We ran r²SCAN on TiV3Fe4 (P4/mmm) and found that its absorption of a small sphere in water (400 to 700 nm) is 11 μm²/μm³ and its absorption of a small sphere in water (700 to 1350 nm) is 5.8 μm²/μm³.
We ran r2SCAN+rVV10 on Ho6MnBi2 (P-62m) and found that its states at the Fermi level per eV per atom of its element (Ho 5d) is 0.43, its states at the Fermi level per eV per atom of its element (Mn 3d) is 0.11, its states at the Fermi level per eV per atom of its element (Bi 6s) is 0.004 and its states at the Fermi level per eV per atom of its element (Bi 6p) is 0.050.
When ZrRhAs (F-43m) is calculated with r²SCAN, the shear modulus is 63.6 GPa, the Young's modulus is 169 GPa, the Poisson ratio is 0.32, the density is 7.98 g/cm³, the hydrostatic bulk modulus is 160 GPa and the universal anisotropy index is 0.18.
We ran r²SCAN on Ta2Nb7 (C2/m) and found that its elastic constant (C44) is 44.3 GPa, its elastic constant (C55) is 49.8 GPa, its elastic constant (C66) is 41.1 GPa, its elastic constant (C15) is -9.2 GPa, its elastic constant (C25) is 15.7 GPa and its elastic constant (C35) is -5.3 GPa.
We ran r2SCAN+U on ZnMnIn2O6 (R3) and found that its field gradient Vzz (Zn) is 3.05 ×10²¹ V/m², its field gradient's asymmetry (Zn) is 0.00, its quadrupole coupling size (Zn) is 8.99 MHz, its highest NQR line (Zn) is 2.70 MHz, its field gradient Vzz (Mn) is 0.056 ×10²¹ V/m² and its field gradient's asymmetry (Mn) is 0.00.
When P on Si's site in chalcopyrite ZnSiAs2 (I-42d) is calculated with r2SCAN with HSE06 band edges, the emission width at 300 K (hole capture at charge 0) is 0.24 eV.
When CsCuGaF6 (Imma) is calculated with r2SCAN+U, the energy above hull is 0.0 meV/atom and the density is 4.63 g/cm³.
We ran r²SCAN on LiGdSn2 (P4/mmm) and found that its largest atomic moment is 7.21 μB, its magnetisation is 0.00 T, its size of the spin polarisation at Fermi level is 0.00 % and its lead of parallel spins over the best other order is -40 meV per magnetic atom.
When conduction electrons in AcOBr (P4/nmm) is calculated with HSE06+SOC, the Seebeck coefficient at 300 K (doping 1e+18 per cm³) is -404 μV/K, the Seebeck coefficient at 300 K (doping 1e+19 per cm³) is -213 μV/K and the Seebeck coefficient at 300 K (doping 1e+20 per cm³) is -67 μV/K.
When a vanadium vacancy defect in ScVO4 (Cmcm) is calculated with r2SCAN with HSE06 band edges (remark: further charges may be stable), the emission width at 300 K (hole capture at charge -1) is 0.72 eV.
When NbPd6Sn (P4/mmm) is calculated with r²SCAN, the electrons per atom (filled shells, Sn 5p) is 2.6 and the band centre from the Fermi level (filled shells, Sn 5p) is -4.28 eV.
We ran DD-RSH-CAM on a N vacancy defect in cubic AlN (F-43m) and found that its transition level above valence band (+3/+2) is 1.25 eV, its transition level below conduction band (+3/+2) is 4.32 eV, its transition level above valence band (+2/+1) is 1.66 eV, its transition level below conduction band (+2/+1) is 3.91 eV, its transition level above valence band (+1/0) is 4.80 eV and its transition level below conduction band (+1/0) is 0.77 eV.
We ran r2SCAN+rVV10 with HSE06 band edges on a Te-on-Cd antisite defect in defect chalcopyrite CdAl2Te4 (under the most favorable growth conditions for the defect) (remark: further charges may be stable) and found that its formation energy with Fermi level in mid gap is 1.25 eV.
We ran r2SCAN with HSE06's shift on amorphous AlSiBON (14.9 at.% Al, 13.3 at.% Si, 12.1 at.% B, 45.4 at.% O and 14.3 at.% N) (remark: a learned potential made the glass) and found that its theoretical Tauc gap is 5.42 eV and its refractive index at 633 nm is 1.657.
When CaRuO3 (P6322) is calculated with r²SCAN, the electrons per atom (filled shells, Ru 4d) is 6.0, the band centre from the Fermi level (filled shells, Ru 4d) is -3.78 eV, the electrons per atom (filled shells, O 2p) is 5.0 and the band centre from the Fermi level (filled shells, O 2p) is -4.14 eV.
When Ti2Ru3Al (P4/mmm) is calculated with PBEsol, the volume is 14 Å³/atom.
When ZrVCu (Amm2) is calculated with r²SCAN, the electrons per atom (filled shells, Zr 4d) is 3.2, the band centre from the Fermi level (filled shells, Zr 4d) is -1.68 eV, the electrons per atom (filled shells, V 3d) is 4.0, the band centre from the Fermi level (filled shells, V 3d) is -1.37 eV, the electrons per atom (filled shells, Cu 3d) is 9.6 and the band centre from the Fermi level (filled shells, Cu 3d) is -3.46 eV.
When hole carriers in CsCl-type SrS is calculated with r2SCAN+SOC, the highest power factor over relaxation time (300 K) is 14 ×10¹⁰ W/(m K² s), the highest power factor over relaxation time (600 K) is 42 ×10¹⁰ W/(m K² s) and the highest power factor over relaxation time (900 K) is 89 ×10¹⁰ W/(m K² s).
When amorphous As–Te–Se (31 at.% As, 17 at.% Te and 52 at.% Se) is calculated with r2SCAN+rVV10 (remark: a learned potential made the glass; this method failed its lab check; its conductivities tend to be low), the Allen-Feldman thermal conductivity at 300 K is 0.141 W/(m K) and the thermal diffusivity at 300 K is 0.109 mm²/s.
When MgRh3In2 (P4/mmm) is calculated with r²SCAN, the colour CIELAB (L*) is 78, the colour CIELAB (a*) is 0.00, the colour CIELAB (b*) is 3 and the colour CIELAB (C*) is 3.
We ran B1WC on BaVAsO6 (P-31c) (remark: doubtful: it includes the strain energy of another functional's geometry) and found that its energy relative to the P312 order is -0.158 meV/atom.
We ran HSE06 on the (11-20) LaTiSbO6 surface (P312) (terminated by 2 O over O, from the bulk band edges) and found that its surface ionization energy is 8.3 eV.
We ran r2SCAN+SOC on Ag2In2TeS3 (C2) (remark: The undoped crystal's own electrons and holes change the coefficient by 10 μV/K or more up to 10¹⁹ per cm³ at 900 K, and the second set's often at heavier doping and lower temperature too. Those values hang on the gap, and on giving electrons and holes the same relaxation time. r2SCAN usually makes a gap too narrow. HSE06 gives these bands a gap of 1.29 eV) and found that its undoped Seebeck coefficient (600 K) is -501 μV/K and its undoped Seebeck coefficient (900 K) is -354 μV/K.
We ran r2SCAN+rVV10 on amorphous SiAlSrON (19.3 at.% Si, 13.5 at.% Al, 5.8 at.% Sr, 54.6 at.% O and 6.7 at.% N) (remark: a learned potential made the glass) and found that its density is 2.94 g/cm³.